DFT results

1. monoclinic Al3GaTeSe2S (Pm, No. 6): MS2 (remark: doubtful: it includes the strain energy of another functional's geometry) alloy formation enthalpy from the Pm parent compounds Ga4TeSe2S and Al4TeSe2S -13.68 meV atom⁻¹
2. monoclinic La2NiPt (P21/m, No. 11): r²SCAN compression modulus 73 GPa